First-principles data

Compound	Space group	Functional	Result
Mo3Al4	I4/mmm	HSE06	cell volume V 211.4 Å³; number of formula units Z 2; volume per atom 15.10 Å³
Si5C4Ge	Imm2	r2SCAN	unit-cell volume 238.4 Å³; number of formula units Z 2
NaLiMg2F6	Amm2	r2SCAN	conventional cell volume (20 atoms) 204.8 Å³
Ag3AsO4	I-42m	r2SCAN	conventional cell volume 246.2 Å³; number of formula units Z 2
MoWO3	R3c	HSEsol+SOC	volume of the unit cell (hexagonal axes) 304.5 Å³; number of atoms in the cell 30; volume per atom 10.15 Å³
Na2AgAuTe2	P-6m2	LDA	conventional cell volume 145.7 Å³; number of atoms in the cell 6
MgScZnIn	F-43m	r2SCAN	cell volume 318.4 Å³; number of formula units Z 4
Tl4UO2(PO4)2	P42/nmc	r2SCAN	volume of the conventional unit cell (Z = 2) 596.4 Å³
CoSn4	Ccce	r2SCAN	unit cell volume 445.0 Å³; number of atoms in the cell 20
Ti2SnPtS8	P3m1	r2SCAN+rVV10	unit cell volume (12 atoms) 243.7 Å³
CdGa2S4	Fd-3m	r2SCAN	unit cell volume 1132 Å³; number of formula units Z 8
Cu3PS4	P-43m	vdW-DF-cx	conventional cell volume (8 atoms) 139.5 Å³; volume per atom 17.44 Å³
Li2SrAsP	I4mm	SCAN	cell volume (10 atoms) 195.2 Å³
NbCo3Ga2	P4/mmm	r2SCAN	volume of the unit cell (6 atoms) 76.08 Å³
TiRh36Sn23	R3	r2SCAN	conventional cell volume (hexagonal axes, Z = 3) 3188 Å³
CdCu4S5	R3m	PET-OMAD-S (machine-learned potential)	volume of the unit cell (hexagonal axes, Z = 3) 545.0 Å³
LaThCo4B4	F222	r2SCAN	unit cell volume (Z = 4) 506.8 Å³; volume per atom 12.67 Å³
Sn3Ge2	Cm	PBEsol	volume of the conventional unit cell (20 atoms) 596.3 Å³; volume per atom 29.82 Å³
Y8RhPd2	C2/m	r2SCAN	unit-cell volume (Z = 2) 576.8 Å³
Co2MnNi6	C2/m	MACE-MPA-0 (machine-learned potential)	volume of the conventional unit cell 201.2 Å³; number of formula units Z 2; volume per atom 11.18 Å³
Y3Pt2Ag3	P-62m	r2SCAN	cell volume 174.9 Å³; number of atoms in the cell 8
Au	R-3m	EAM (force field)	conventional cell volume (hexagonal axes, 9 atoms) 153.1 Å³; volume per atom 17.02 Å³
MgPtPdSi	F-43m	PBEsol	unit cell volume (Z = 4) 228.7 Å³
InGa3AlP5	R3m	PBEsol	unit cell volume (hexagonal axes) 635.5 Å³; number of atoms in the cell 30
In4ScAlAs2N4	P3m1	PET-MAD-S 1.6 (machine-learned potential)	cell volume V (12 atoms) 216.4 Å³
NbS2H	R3m	r2SCAN+D3(BJ)	conventional cell volume (hexagonal axes, 12 atoms) 179.0 Å³; volume per atom 14.92 Å³
Zn2Ga2Sn2BiSb5	C2	PBEsol	cell volume V 739.0 Å³; number of formula units Z 2; volume per atom 30.79 Å³
HfCuGa	P-62m	HSE06	unit-cell volume (9 atoms) 144.5 Å³
Zn4S3Se	Pm	PBE	unit cell volume (8 atoms) 166.4 Å³
BaBiO2Cl	Cmmm	r2SCAN+rVV10	volume of the unit cell 438.8 Å³; number of formula units Z 4; volume per atom 21.94 Å³
FeSb2	Pnnm	SevenNet-0 (machine-learned potential)	unit-cell volume (Z = 2) 122.6 Å³
Th6TcIn2	P-62m	r2SCAN	volume of the conventional unit cell (Z = 1) 261.4 Å³